Ca4SiGeO8 [F222, orthorhombic] / HISS / cell volume: 753.1 Å³ / number of formula units Z: 4
Cs2CrCl6 [I4/mmm, tetragonal] / r²SCAN+rVV10 / cell volume (Z = 2): 512.8 Å³
LiInS2 [Pna21] / PBE / cell volume: 374.9 Å³ / number of formula units Z: 4
Co3NiSiSn [P3m1] / PBEsol / cell volume: 71.22 Å³ / number of formula units Z: 1
Cu3Sn [P63/mmc, hexagonal] / r2SCAN / cell volume (8 atoms): 112.3 Å³
K2GeH6 [Fm-3m, cubic] / MACE-MPA-0 (machine-learned potential) / cell volume (36 atoms): 521.9 Å³
InGaAl2N4 [Cm, monoclinic] / PET-OMat-S (machine-learned potential) / cell volume (16 atoms): 195.0 Å³ / volume per atom: 12.19 Å³
TaZrC [P3m1, trigonal] / revTPSS / cell volume: 45.23 Å³ / number of formula units Z: 1
LaEuTe4 [P4mm, tetragonal] / r²SCAN+rVV10 / cell volume: 188.6 Å³ / number of formula units Z: 1
NdTh2Sb3Te [Cc, monoclinic] / r²SCAN+rVV10 / cell volume: 844.8 Å³ / number of atoms in the cell: 28
LiSiAsS [P3m1, trigonal] / r2SCAN / cell volume (4 atoms): 82.16 Å³
NiO2 [P63mc, hexagonal] / PET-MAD-S 1.6+D3(BJ) (machine-learned potential) / cell volume: 59.48 Å³ / number of formula units Z: 2 / volume per atom: 9.914 Å³
Ti4W [P21/m] / PET-MAD-S 1.6 (machine-learned potential) / cell volume: 169.1 Å³ / number of atoms in the cell: 10
Zr4Ru2N [Fd-3m, cubic] / PET-OMat-S+D3(BJ) (machine-learned potential) / cell volume: 1843 Å³ / number of formula units Z: 16 / volume per atom: 16.46 Å³
AlInV2O8 [C2/m, monoclinic] / PBEsol / cell volume: 291.4 Å³ / number of formula units Z: 2 / volume per atom: 12.14 Å³
TlGaTe2 [I4/mcm, tetragonal] / r2SCAN / cell volume: 508.2 Å³ / number of formula units Z: 4
TaFe2B4 [Immm] / PBEsol / cell volume: 117.3 Å³ / number of formula units Z: 2 / volume per atom: 8.377 Å³
La2ScAlO6 [C2/m, monoclinic] / LDA / cell volume: 232.4 Å³ / number of atoms in the cell: 20
Ag2PbGeCl6 [R3, rhombohedral] / SevenNet-0 (machine-learned potential) / cell volume (hexagonal axes): 865.9 Å³ / number of atoms in the cell: 30
LaAgAu3 [Imm2] / r2SCAN / cell volume (Z = 2): 217.6 Å³
CoNiAg2 [P-6m2, hexagonal] / SevenNet-l3i5 (machine-learned potential) / cell volume: 117.3 Å³ / number of atoms in the cell: 8 / volume per atom: 14.66 Å³
ZrTiPt [P4/nmm, tetragonal] / PBEsol / cell volume: 105.0 Å³ / number of atoms in the cell: 6
Ca2Sc8Pt9 [I4/mmm, tetragonal] / r2SCAN / cell volume (38 atoms): 726.6 Å³ / volume per atom: 19.12 Å³
Y2MgGeO6 [P21/c, monoclinic] / HSEsol / cell volume (Z = 2): 213.0 Å³ / volume per atom: 10.65 Å³
VPd6Au3 [P21/m, monoclinic] / r2SCAN / cell volume (20 atoms): 311.0 Å³ / volume per atom: 15.55 Å³
Na2Sb2O3S3 [R3, rhombohedral] / r2SCAN / cell volume (hexagonal axes): 561.1 Å³ / number of atoms in the cell: 30
Hf2TiNiSi4 [Pmm2] / PET-OMat-S (machine-learned potential) / cell volume: 125.1 Å³ / number of formula units Z: 1 / volume per atom: 15.64 Å³
Cu3AgHg2Si2S8 [P1] / HSE06 / cell volume (16 atoms): 323.5 Å³
BaCaF2 [R-3m, rhombohedral] / r2SCAN / cell volume (hexagonal axes): 315.8 Å³ / number of formula units Z: 3
TaWCo2 [P21/m, monoclinic] / PBEsol / cell volume: 106.6 Å³ / number of atoms in the cell: 8 / volume per atom: 13.32 Å³
CoNi2Ag3Al6 [Pm, monoclinic] / r2SCAN / cell volume: 165.9 Å³ / number of formula units Z: 1
aragonite-type SrCO3 / PBE / cell volume (Z = 4): 268.6 Å³